{"formula": "Sr2NiO3F", "sg": "I4mm, no. 107", "xc": "r2SCAN+U", "interband ε2 (3 eV)": 2.4, "interband ε2 (5 eV)": 1.4}
{"formula": "AgPdS4", "sg": "P2/c, no. 13", "xc": "r2SCAN", "interband ε2 (3 eV)": 6.0, "interband ε2 (5 eV)": 5.4}
{"formula": "AgZn2InS4", "sg": "I-42m", "case": "Co on Zn's site, in the growth that favours it most", "xc": "r2SCAN with HSE06 band edges", "remark": "further charges may be stable", "formation energy with Fermi level in mid gap [eV]": 0.03}
{"formula": "Hg2PBrCl", "sg": "C2/m, no. 12", "case": "Se_{Cl}", "xc": "HSE06", "transition level above valence band (+3/+1) [eV]": 0.39, "transition level below conduction band (+3/+1) [eV]": 1.74, "transition level above valence band (+1/-1) [eV]": 0.93, "transition level below conduction band (+1/-1) [eV]": 1.20}
{"formula": "V2Ni4Pt3", "sg": "C2/m", "xc": "r2SCAN", "permittivity at 633 nm (ε1)": -12, "permittivity at 633 nm (ε2)": 48}
{"formula": "Sr2ZnGe2OS6", "sg": "P-421m, no. 113", "case": "300 K", "xc": "r2SCAN", "cubic forces at classical thermal displacements percent of harmonic": 18, "four phonon percent of heat carrying phonons scattering": 10, "tunnelling percent of conductivity": 10}
{"formula": "K3MoO4F", "sg": "Pnma", "xc": "r2SCAN", "energy above hull [meV/atom]": 0.0, "cohesive energy [eV/atom]": 4.70, "density [g/cm³]": 2.78}
{"formula": "GdHoAg2O4", "sg": "P-3m1, no. 164", "xc": "r2SCAN", "remark": "4f levels left out", "energy above hull [meV/atom]": 7, "density [g/cm³]": 7.48, "net moment without the 4f moments of Ho [μB per formula unit]": 0.00}
{"formula": "half-Heusler TaRhSn", "xc": "HSE06", "calculated band gap [eV]": 1.6}
{"formula": "orthorhombic-I HfO2", "case": "C_{O}, 8c site at fractional coordinates (0.13, 0.71, 0.37), growth optimized for forming this defect", "xc": "r2SCAN with HSE06 band edges", "formation energy with Fermi level at valence band top (charge +4) [eV]": -6.28, "formation energy with Fermi level at valence band top (charge +3) [eV]": -4.04, "formation energy with Fermi level at valence band top (charge +2) [eV]": -1.21, "formation energy with Fermi level at valence band top (charge -1) [eV]": 7.53, "formation energy with Fermi level at valence band top (charge -2) [eV]": 11.30}
{"formula": "C18H15ClN2", "sg": "P-1, no. 2", "xc": "r2SCAN+rVV10", "distance to the next valence band [eV]": 0.02}
{"formula": "Sc6CoIr3Sn2", "sg": "I4mm, no. 107", "xc": "PBEsol", "formation energy [eV per atom]": -0.8}
{"formula": "Sr2MgS3", "sg": "Pnma, no. 62", "xc": "HSE06", "calculated least direct gap [eV]": 3.55, "calculated band gap with spin-orbit coupling [eV]": 3.54}
{"formula": "scheelite LuNbO4", "sg": "I41/a", "case": "Lu vacancy", "xc": "HSE06", "remark": "further charges may be stable", "transition level above valence band (-1/-3) [eV]": 1.37, "transition level below conduction band (-1/-3) [eV]": 3.98}
{"formula": "AgNiF3", "sg": "Cmcm, no. 63", "case": "300 K", "xc": "r2SCAN+U", "frequency below which heat is carried (50%) [cm-1]": 71, "frequency below which heat is carried (90%) [cm-1]": 288}
{"formula": "C2H9N4O4P", "sg": "Cc, no. 9", "case": "at 1 GPa", "xc": "revPBE0", "calculated smallest direct gap [eV]": 7.357}